Simulation summary

At the DFT-r2SCAN level, LaCu3Al2 (Cmmm) (remark: metallic, and in good metals electrons carry most of the heat) shows a κel at 300 K from the Wiedemann–Franz relation of 46 W/(m·K), a B/G of 1.85, a speed of sound (longitudinal) of 5.28 km/s, a transverse acoustic velocity of 2.96 km/s, an average sound velocity of 3.29 km/s, a Debye temperature of 382 K and a κph,min of 0.95 W/(m·K). At the r2SCAN+rVV10 level, YTe2 (Immm) shows a R at λ = 450 nm of 27 %, a R at λ = 550 nm of 27 %, a R at λ = 633 nm of 40 % and a R at λ = 650 nm of 41 %.